DFT results

When As substituting for Ge in CrCoGe (P63/mmc) (1 in 12) is calculated with MACE-MPA-0 (machine-learned potential), the substitution energy is 0.08 eV.
We ran r2SCAN+U on Dy1 Fe1 Ge2 O7 (C2/m) and found that its electrons per atom (filled shells, Dy 5d) is 1.1, its band centre from the valence band top (filled shells, Dy 5d) is -2.95 eV, its electrons per atom (filled shells, Fe 3d) is 5.6, its band centre from the valence band top (filled shells, Fe 3d) is -5.41 eV, its electrons per atom (filled shells, Ge 4s) is 0.5 and its band centre from the valence band top (filled shells, Ge 4s) is -7.17 eV.
We ran r2SCAN+SOC on hole transport in strontium tetraborate (Pmn2_1) (remark: The holes are so heavy that they may hop rather than move in bands, which the calculation assumes) and found that its highest power factor over relaxation time (300 K) is 15 ×10¹⁰ W/(m K² s), its highest power factor over relaxation time (600 K) is 21 ×10¹⁰ W/(m K² s) and its highest power factor over relaxation time (900 K) is 23 ×10¹⁰ W/(m K² s).
We ran HSE06+D3 on γ-InSe (R3m) (-3% uniaxial strain along [1-100]) and found that its lowest optical phonon at the zone centre (negative if imaginary) is 40.42 cm⁻¹.
When Al2 Au2 Ca1 Zn1 (P-3m1) is calculated with DFT (r2SCAN), the interband ε2 (3 eV) is 13 and the interband ε2 (5 eV) is 4.1.
We ran hybrid DFT (HSE06) on the orthorhombic AGS(110) surface (outermost layer AgS, subsurface Ag, from the bulk band edges) and found that its surface electron affinity is 4.54 eV.
When Mg2 Pd3 Zn4 (C2/m) is calculated with DFT (r2SCAN), the field gradient Vzz (Mg) is 1.42 ×10²¹ V/m², the field gradient's asymmetry (Mg) is 0.03, the quadrupole coupling size (Mg) is 6.82 MHz and the highest NQR line (Mg) is 2.04 MHz.
We ran DFT (r2SCAN) on Bi4 Cs1 Ga1 Ta9 W4 (Pmma) and found that its net magnetic moment is 0.00 μB per atom.
When C2H8CdCl3N (P2_1/c) is calculated with hybrid DFT (HSE06), the calculated least direct gap is 5.63 eV and the calculated band gap with spin-orbit coupling is 5.62 eV.
We ran r2SCAN+rVV10 on As4 Ce2 Pu1 Sr1 (P2/m) and found that its states at the Fermi level is 0.63 per eV per atom.
When a random alloy of TaNbC (P-3m1) is calculated with DFT (r2SCAN), the formation energy is -0.64 eV per atom.
We ran GW (G₀W₀@PBE) on B2 CoGa (Pm-3m) and found that its density of states within about 0.2 eV of the Fermi level is 0.680 states/eV per atom and its mean Fermi velocity is 2.192 10⁵ m/s.
When Y2NpO6 (Immm) is calculated with DFT (r2SCAN), the energy above hull is 0.0 meV/atom, the cohesive energy is 6.85 eV/atom, the density is 7.57 g/cm³ and the formation energy with spin-orbit coupling is -3.580 eV/atom.
When Ba1 Cl4 Zn1 (Pbcn) is calculated with r2SCAN+rVV10, the formation energy is -2.23 eV per atom.
When the Al1 Cu1 Ge1 S4(001) surface (I-4) (outermost layer a half-occupied layer of Ge, subsurface 2 S, from the bulk band edges) is calculated with DFT (r2SCAN), the surface ionization energy is 5.71 eV.
We ran DFT (r2SCAN) on Sc2Sb4O8BrCl (I4/mmm) and found that its elastic Debye temperature is 401.0 K.